SrCaCl2Br2 (P-1, #2) by PBEsol -> cell volume 354.3 Å³, number of formula units Z 2
alumina (R3m, #160) by LDA -> cell volume (hexagonal axes, Z = 3) 132.2 Å³
KMgP (P4/nmm, #129) by PBEsol -> cell volume 147.1 Å³, number of atoms in the cell 6
PbHgO3 (R3c) by r2SCAN -> cell volume (hexagonal axes) 422.7 Å³, number of formula units Z 6, volume per atom 14.09 Å³
LiHIBr (Cm, #8) by LDA -> cell volume (Z = 2) 182.9 Å³
CsBrCl4 (C2/m, #12) by r2SCAN -> cell volume 403.8 Å³, number of formula units Z 2
tantalum arsenide (I4_1md, #109) by LDA -> cell volume (8 atoms) 134.7 Å³
NbW (Cmmm) by PET-OMAD-S (machine-learned potential) -> cell volume (4 atoms) 66.02 Å³
KCoSe2 (R-3m, #166) by r2SCAN -> cell volume (hexagonal axes) 254.7 Å³, number of formula units Z 3, volume per atom 21.22 Å³
Li3AuI4 (Amm2, #38) by r2SCAN -> cell volume (16 atoms) 528.3 Å³
ilmenite-type zinc metasilicate by PBEsol -> cell volume (hexagonal axes, 30 atoms) 269.9 Å³, volume per atom 8.997 Å³
HgZnSe2 (P3m1, #156) by PBEsol -> cell volume 102.3 Å³, number of formula units Z 1, volume per atom 25.58 Å³
Ni3AgAs3 (R-3m, #166) by r2SCAN+rVV10 -> cell volume (hexagonal axes, 21 atoms) 314.6 Å³
Sr2FeAuP2 (P-6m2, #187) by WC (remark: not the ground state) -> cell volume 130.4 Å³, number of atoms in the cell 6
Cs2Ag3TeBr3 (Pmm2, #25) by r2SCAN+rVV10 -> cell volume (Z = 1) 294.5 Å³, volume per atom 32.72 Å³
Y5CSe4 (I4/m, #87) by HSE06 -> cell volume (Z = 2) 447.3 Å³
Th2ReTcAl2 (C2/m) by r2SCAN+rVV10 -> cell volume 236.9 Å³, number of formula units Z 2
SiSe2 (Pa-3) by WC -> cell volume 231.0 Å³, number of formula units Z 4, volume per atom 19.25 Å³
perovskite strontium hafnium sulfide (Pnma, #62) by r2SCAN -> cell volume 465.6 Å³, number of atoms in the cell 20
Y2MgPdO6 (P2_1/c, #14) by r2SCAN -> cell volume 227.6 Å³, number of atoms in the cell 20
epsilon-hafnium dihydride (I4/mmm, #139) by PBEsol -> cell volume 50.80 Å³, number of formula units Z 2
ScInN2 (P4/mmm, #123) by r2SCAN -> cell volume (4 atoms) 48.47 Å³
In2GaAl4P7 (Imm2, #44) by MACE-MPA-0 (machine-learned potential) -> cell volume 624.8 Å³, number of formula units Z 2
MoRu2 (C2/m) by PBEsol -> cell volume (12 atoms) 167.8 Å³
TlTaF6 (Fm-3m, #225) by r2SCAN -> cell volume 838.7 Å³, number of atoms in the cell 32
barium zincate (P3_121, #152) by HSE06 -> cell volume (Z = 3) 201.9 Å³
Sc2PbSnO6 (R3, #146) by MACE-MPA-0 (machine-learned potential) -> cell volume (hexagonal axes) 404.6 Å³, number of atoms in the cell 30
yttrium dicarbide (P6/mmm, #191) by PBEsol -> cell volume 28.93 Å³, number of atoms in the cell 3, volume per atom 9.645 Å³
EuRhCuP2 (P4/nmm, #129) by r2SCAN -> cell volume (Z = 2) 168.4 Å³, volume per atom 16.84 Å³
Mo2Te3Se (P63/mmc) by r2SCAN+rVV10 -> cell volume (24 atoms) 588.7 Å³
BaAg2As2 (I4/mmm, #139) by PBEsol -> cell volume (Z = 2) 226.5 Å³
PbMg2ZnSeTe3 (Amm2, #38) by PBEsol -> cell volume (16 atoms) 417.3 Å³